At the r²SCAN level, CsTi6Mo3C6O6 [P-62m] shows a volume of the unit cell (22 atoms) of 287.3 Å³ and a volume per atom of 13.06 Å³.
At the vdW-DF2 level, Sr2Ir2InSi [P4mm] shows a volume of the unit cell of 156.3 Å³ and a number of formula units Z of 1.